Simulation summary

Ni$_6$NbTi [P$\bar{6}$m2, No. 187]
functional: r²SCAN
energy above hull: 16 meV/atom
cohesive energy: 5.24 eV/atom
states at Fermi level: 0.52 per eV per atom
unenhanced Sommerfeld coefficient: 9.92 mJ/(mol K²)
density: 8.72 g/cm³